DFT results

r2SCAN predicts that chalcopyrite MgSiAs2 (I-42d) (-0.8% biaxial strain in the (100) plane) (remark: without LO-TO splitting) has a maximum zone-center phonon frequency (no LO-TO splitting) of 398 1/cm.

rVV10 gives Ga4TeSeS2 (Cm) (+2% biaxial strain in the (100) plane, other dimensions held) (remark: without LO-TO splitting) a maximum zone-center phonon frequency (no LO-TO splitting) of 302 1/cm.